Calculated properties

At the LAK level, Zn2PN3 (Cmc21) shows a volume of the conventional unit cell of 258.0 Å³ and a number of atoms in the cell of 24.
At the MACE-MPA-0 (machine-learned potential) level, rhombohedral magnesium chromium oxide (Mg3CrO6) (No. 146) shows a volume of the conventional unit cell (hexagonal axes) of 311.5 Å³, a number of formula units Z of 3 and a volume per atom of 10.38 Å³.
According to MACE-MPA-0 (machine-learned potential), Nb3Te4 (P63/m) has a volume of the conventional unit cell (Z = 2) of 369.5 Å³.
According to r2SCAN+rVV10, tetragonal LuOAt (No. 129) has a volume of the conventional unit cell (Z = 2) of 142.4 Å³ and a volume per atom of 23.73 Å³.
At the DFT-r2SCAN level, trigonal Ca4Ge3Si2O14 (No. 150) shows a volume of the conventional unit cell (23 atoms) of 289.6 Å³.
According to DFT-HSE06, orthorhombic molybdenum cobalt silicide (MoCoSi) (No. 62) has a volume of the conventional unit cell (Z = 4) of 146.2 Å³ and a volume per atom of 12.18 Å³.
At the DFT-r2SCAN level, monoclinic potassium indium sulfide (KIn3S5) (No. 12) shows a volume of the conventional unit cell (36 atoms) of 870.5 Å³.
According to DFT-r2SCAN, In4BiS3 (I4/mmm) has a volume of the conventional unit cell (16 atoms) of 394.0 Å³.